{"formula": "Rb₃ScS₃", "sg": "C2/m", "xc": "r2SCAN+rVV10", "Rb 4p PDOS per atom integrated over occupied states": 6.0, "centroid of the occupied Rb 4p PDOS (E_VBM = 0) [eV]": -10.10, "Sc 3d PDOS per atom integrated over occupied states": 1.7, "S 3p PDOS per atom integrated over occupied states": 5.1, "centroid of the occupied S 3p PDOS (E_VBM = 0) [eV]": -0.84}
{"formula": "Ba2Fe2OS2F2", "sg": "I4/mmm", "xc": "r²SCAN", "minimum Fe–O interatomic distance [angstrom]": 2.05, "minimum Ba–F interatomic distance [angstrom]": 2.61, "minimum Fe–S interatomic distance [angstrom]": 2.63}
{"formula": "CaPdPb", "sg": "P6̄2m", "xc": "PBEsol + spin-orbit coupling", "high-energy cut-off of the phonon spectrum [meV]": 25}
{"formula": "ScHfIrAg", "sg": "F-43m", "xc": "MACE-MPA-0 (machine-learned potential)", "aggregate compressional wave velocity VP [km s⁻¹]": 4.027, "polycrystalline shear wave velocity [km s⁻¹]": 1.795, "elastic-constant Debye temperature TD [K]": 228.5}
{"formula": "La5Au2Ga", "sg": "I4/mcm", "xc": "r²SCAN", "Ga 4s PDOS per atom integrated over occupied states": 1.2, "normalized first moment of the occupied Ga 4s projected density of states about EF [eV]": -5.73, "Ga 4p PDOS per atom integrated over occupied states": 2.2, "normalized first moment of the occupied Ga 4p projected density of states about EF [eV]": -1.18}
{"formula": "BaLa₃Ag₄", "sg": "P4/mmm", "xc": "r²SCAN", "interband ε2 at 0.5 eV": 37, "interband ε2 at 0.75 eV": 23, "interband ε2 at 1 eV": 19, "interband ε2 at 1.25 eV": 13, "interband ε2 at 1.5 eV": 10, "interband ε2 at 2 eV": 14}
{"formula": "SiO2", "sg": "P-1", "case": "(010) surface, ending in O over Si, from the bulk band edges", "xc": "r²SCAN", "CBM depth below vacuum [eV]": 3.3, "measured": "SiO2 (amorphous): surface electron affinity 0.9 eV (300 K, approximate)"}
{"formula": "BaRu₂P₂", "sg": "I4/mmm", "xc": "r²SCAN", "formation energy per atom [eV per atom]": -1.1}
{"formula": "Ba₈SrCa₂", "sg": "C2/m", "xc": "r²SCAN", "calculated band gap [eV]": 0.0}
{"formula": "Sc2Cu2Bi", "sg": "P4/mbm", "case": "neutral Sc vacancy, 30-atom cell", "xc": "vdW-DF-cx", "average DOS within approximately ±0.4 eV of the Fermi level [states/eV per atom]": 0.651}
{"formula": "magnesium phosphide", "sg": "R3̄c", "xc": "r2SCAN shifted to the HSE06 gap", "calculated absorption edge offset above Eg [eV]": 0.63, "threshold energy for direct absorption of 10 per micrometer [eV]": 3.20, "α_dir(589 nm) [per μm]": 0.079, "η_max of an ideal 0.5 μm thick solar cell (direct transitions only) [%]": 9.8}
{"formula": "Ni₂Ga₂Sn", "sg": "P3̄m1", "xc": "r²SCAN", "shear modulus [GPa]": 52.7, "elastic modulus [GPa]": 138, "Poisson's ratio ν": 0.31, "crystal density [g/cm3]": 8.22, "B [GPa]": 123, "universal anisotropy index A^U": 0.35}